## orthorhombic GeSi₇ (Cmm2, orthorhombic)
DFT-PBEsol results
conventional cell volume: 343.5 Å³
number of formula units Z: 2
volume per atom: 21.47 Å³

## orthorhombic InGa₃Al₂P₆ (Pmm2, orthorhombic)
DFT (LDA) results
cell volume: 249.4 Å³
number of formula units Z: 1

## rhombohedral Ti₂GaN (R3̄m, rhombohedral)
DFT-HSE06 results
unit cell volume (hexagonal axes): 153.5 Å³
number of atoms in the cell: 12

## monoclinic MgCd₂SSe₂ (Cm, monoclinic)
DFT-HSE06 results
unit cell volume: 322.1 Å³
number of formula units Z: 2

## monoclinic Y₆Si₃Te₂S (C2/m, monoclinic)
DFT-PBEsol results
conventional cell volume: 593.0 Å³
number of formula units Z: 2

## rhombohedral La₅ScO₉ (R3, rhombohedral)
SevenNet-l3i5+D3(BJ) (machine-learned potential) results
volume of the unit cell (hexagonal axes): 708.3 Å³
number of formula units Z: 3

## tetragonal MoCrN (P4/nmm, tetragonal)
DFT-r2SCAN results
volume of the unit cell: 63.38 Å³
number of formula units Z: 2

## monoclinic Cu₂CaSnSe₃S (Cm, monoclinic)
DFT (LDA) results
unit cell volume: 384.6 Å³
number of atoms in the cell: 16